Calculated properties

Task: estimate the r²SCAN result for La2OS2 in Ibam.
Answer: electrons per atom (filled shells, S 3p) 4.7 and band centre from the valence band top (filled shells, S 3p) -1.39 eV

Task: estimate the HSE06 result for Na2Ca3Br8 in C2/m, monoclinic.
Answer: computed band gap 5.8 eV

Task: estimate the rev-vdW-DF2 result for Sc2IrPd3Si4 in C222.
Answer: density of states within about 0.4 eV of the Fermi level 0.437 states/eV per atom

Q: What does GGA-PBEsol give for the (001) surface plane of RuNiGeSi in P21, monoclinic (9.3 Å film)?
A: The surface energy is 2.0 J/m².

Q: What does r²SCAN give for La2RuGe in P21/m?
A: The permittivity at 633 nm (ε1) is 0.20 and the permittivity at 633 nm (ε2) is 18.

Task: estimate the r²SCAN result for Ca2Pd(PO4)2 in C2/m.
Answer: electron Frohlich coupling 9.16, hole Frohlich coupling 15.5 and mean longitudinal polar phonon 42 meV

Task: estimate the r²SCAN result for FrHF3 in P21/c.
Answer: mean Bader charge (Fr) 0.96 e, mean Bader charge (H) 0.73 e and mean Bader charge (F) -0.56 e

Q: What does r²SCAN+rVV10 give for TiNbAgAl5 in P4/mmm, tetragonal?
A: The density of states within about 0.2 eV of the Fermi level is 0.704 states/eV per atom.